{"formula": "V₃Si₅C₈", "sg": "P3m1", "xc": "DFT-PBEsol", "conventional cell volume [Å³]": 172.0, "number of atoms in the cell": 16}
{"formula": "TiI₂F₂", "sg": "Immm", "xc": "r²SCAN+D4", "conventional cell volume [Å³]": 1097, "number of formula units Z": 8, "volume per atom [Å³]": 27.43}
{"formula": "β-BeO", "xc": "PET-OMat-S (machine-learned potential)", "conventional cell volume [Å³]": 58.66, "number of formula units Z": 4}
{"formula": "CoAl", "sg": "R3̄m", "xc": "DFT (LDA)", "conventional cell volume (hexagonal axes) [Å³]": 69.07, "number of formula units Z": 3}
{"formula": "Al", "xc": "AM05", "conventional cell volume (4 atoms) [Å³]": 64.33}
{"formula": "LaRhSn", "sg": "P6̄2m", "xc": "DFT-PBEsol", "conventional cell volume (Z = 3) [Å³]": 200.3}
{"formula": "CuGa₂PSe₂", "sg": "I4̄m2", "xc": "PET-OMAD-S (machine-learned potential)", "conventional cell volume [Å³]": 251.7, "number of atoms in the cell": 12, "volume per atom [Å³]": 20.98}
{"formula": "MgNi3Rh3P4", "sg": "P-6m2", "xc": "DFT (r2SCAN)", "conventional cell volume [Å³]": 140.4, "number of atoms in the cell": 11}
{"formula": "Lu3Ru3GeAs2", "sg": "P3m1", "xc": "DFT (r2SCAN)", "conventional cell volume [Å³]": 190.2, "number of atoms in the cell": 9}
{"formula": "HfScIr2", "sg": "P4/mmm", "xc": "DFT (r2SCAN)", "conventional cell volume [Å³]": 68.56, "number of atoms in the cell": 4}
{"formula": "cubic Laves phase LaNi₂", "xc": "DFT (r2SCAN)", "conventional cell volume [Å³]": 390.7, "number of atoms in the cell": 24}
{"formula": "zinc-blende NaCl", "xc": "DFT-PBE", "conventional cell volume (8 atoms) [Å³]": 244.8}
{"formula": "Sr3Hg2Tl", "sg": "P4/mmm", "xc": "DFT (r2SCAN)", "conventional cell volume (Z = 1) [Å³]": 192.0}
{"formula": "ordered GeSe₀.₇₅S₀.₂₅", "sg": "Pm", "xc": "r²SCAN+rVV10", "conventional cell volume [Å³]": 184.2, "number of atoms in the cell": 8, "volume per atom [Å³]": 23.02}
{"formula": "V₂Se", "sg": "P4/nmm", "xc": "r²SCAN+rVV10", "conventional cell volume [Å³]": 94.38, "number of atoms in the cell": 6}
{"formula": "RbMnTe₂", "sg": "I4̄m2", "xc": "PET-OMat-S (machine-learned potential)", "conventional cell volume [Å³]": 282.2, "number of atoms in the cell": 8}
{"formula": "CoPd", "sg": "P6̄m2", "xc": "DFT-PBE", "conventional cell volume (Z = 1) [Å³]": 26.73}
{"formula": "chalcopyrite LiInTe₂", "xc": "DFT-PBEsol", "conventional cell volume (Z = 4) [Å³]": 523.0, "volume per atom [Å³]": 32.69}
{"formula": "MnRhCoAl", "sg": "F4̄3m", "xc": "SevenNet-0 (machine-learned potential)", "conventional cell volume (16 atoms) [Å³]": 207.4}
{"formula": "Cs₂Na₂Tl₂BiSb", "sg": "Pm", "xc": "DFT-PBEsol", "conventional cell volume (Z = 1) [Å³]": 309.3, "volume per atom [Å³]": 38.66}
{"formula": "Fe₃Co₄Si", "sg": "Im3̄m", "xc": "DFT (r2SCAN)", "conventional cell volume (Z = 2) [Å³]": 180.0, "volume per atom [Å³]": 11.25}
{"formula": "Co₈Ni₆Pd₃Cu₁₁", "sg": "P4/mmm", "xc": "DFT (r2SCAN)", "conventional cell volume [Å³]": 320.3, "number of formula units Z": 1}
{"formula": "ordered Ba₀.₅Sr₀.₅HfO₃", "sg": "Fm3̄m", "xc": "DFT (r2SCAN)", "conventional cell volume (40 atoms) [Å³]": 571.2, "volume per atom [Å³]": 14.28}
{"formula": "GeF4", "sg": "C2/c", "xc": "r²SCAN+D3(BJ)", "remark": "doubtful", "conventional cell volume (Z = 4) [Å³]": 278.8}
{"formula": "TiRhPtCu", "sg": "Pmmm", "xc": "r²SCAN+D3(BJ)-ATM", "conventional cell volume (Z = 1) [Å³]": 54.82}
{"formula": "RbCoO₂", "sg": "Pna2₁", "xc": "r²SCAN+U", "conventional cell volume [Å³]": 263.2, "number of atoms in the cell": 16}
{"formula": "Ag2CuRu", "sg": "I-4m2", "xc": "DFT (r2SCAN)", "conventional cell volume (8 atoms) [Å³]": 122.0, "volume per atom [Å³]": 15.24}
{"formula": "Ba₂Rh₃Pt", "sg": "R3̄m", "xc": "DFT (r2SCAN)", "conventional cell volume (hexagonal axes) [Å³]": 368.6, "number of formula units Z": 3}
{"formula": "AuSnSb", "sg": "F4̄3m", "xc": "PET-OMat-S (machine-learned potential)", "conventional cell volume (12 atoms) [Å³]": 321.0, "volume per atom [Å³]": 26.75}
{"formula": "LiMgRhH₆", "sg": "F4̄3m", "xc": "r²SCAN+SOC", "conventional cell volume (Z = 4) [Å³]": 284.2}
{"formula": "Er2Ti2O7", "sg": "Fd-3m", "xc": "hybrid DFT (HSE06)", "conventional cell volume [Å³]": 1003, "number of atoms in the cell": 88}
{"formula": "MgLaGa2Al", "sg": "I-4m2", "xc": "DFT-PBEsol", "conventional cell volume [Å³]": 208.9, "number of atoms in the cell": 10}